{"formula": "trigonal Ge2Te3", "sg": "P-31m, trigonal", "xc": "r2SCAN+rVV10", "N(E_F) with SOC [per eV per atom]": 0.39}
{"formula": "Sr3Zn2Sn4", "sg": "C2/m", "xc": "r²SCAN", "N(E_F) with SOC [per eV per atom]": 0.20}
{"formula": "Na2CeSnSe4", "sg": "P2/m", "xc": "r2SCAN+rVV10", "N(E_F) with SOC [per eV per atom]": 0.92}
{"formula": "Au4ZnIn", "sg": "P21/m", "xc": "r²SCAN", "N(E_F) with SOC [per eV per atom]": 0.33}
{"formula": "tetragonal Ca4YAu5", "sg": "P4/mmm, tetragonal", "xc": "r²SCAN", "N(E_F) with SOC [per eV per atom]": 0.60}
{"formula": "trigonal Y2Pt6Ge", "sg": "P-3m1, trigonal", "xc": "r²SCAN", "N(E_F) with SOC [per eV per atom]": 0.34}
{"formula": "rhombohedral Ti2Co3Sn2", "sg": "R3m, rhombohedral", "xc": "r²SCAN", "N(E_F) with SOC [per eV per atom]": 0.67}
{"formula": "trigonal Ag7Au3Sb", "sg": "P3m1, trigonal", "xc": "r²SCAN", "N(E_F) with SOC [per eV per atom]": 0.29}
{"formula": "cubic BiCu3Ni4O12", "sg": "Im-3, cubic", "xc": "r2SCAN+U", "N(E_F) with SOC [per eV per atom]": 0.18}
{"formula": "orthorhombic Nb12RuSn3", "sg": "Pmmm, orthorhombic", "xc": "r²SCAN", "N(E_F) with SOC [per eV per atom]": 0.79}
{"formula": "tetragonal Ba2IrPt3Sb4", "sg": "P-4m2, tetragonal", "xc": "r²SCAN", "N(E_F) with SOC [per eV per atom]": 0.56}
{"formula": "tetragonal Ca2Sc2Bi2As", "sg": "I4/mmm, tetragonal", "xc": "r2SCAN+rVV10", "N(E_F) with SOC [per eV per atom]": 0.67}